First-principles data

formula & symmetry & method & result \\
\hline
Li$_3$Cl$_2$At & Imm2 & DFT (r2SCAN) & volume of the conventional unit cell 299.3 Å³; number of formula units Z 2 \\
Ga3Al3As2Sb4 & P3m1 & DFT (r2SCAN) & volume of the conventional unit cell 326.4 Å³; number of atoms in the cell 12; volume per atom 27.20 Å³ \\